According to r2SCAN, Al3CuGa4La2 (No. 115) has a Bader partial charge averaged over La sites of 1.42 e, a Bader partial charge averaged over Cu sites of -0.40 e, a Bader partial charge averaged over Ga sites of -1.41 e and a Bader partial charge averaged over Al sites of 1.07 e.
At the r2SCAN level, a two-dimensional (2D) nanosheet of InSe (indium(II) selenide) shows a calculated VBM–CBM gap of 1.94 eV.
According to HSE06, Ca3CdS4 (No. 47) has an average volume per atom of 22.5 Å³ per atom.
At the HSE06 level, the (1 0 0) surface plane of GaVO4 (gallium orthovanadate) (No. 82) (top layer O, then O and GaV, from the bulk band edges) shows an E_vac − E_CBM of 4.79 eV.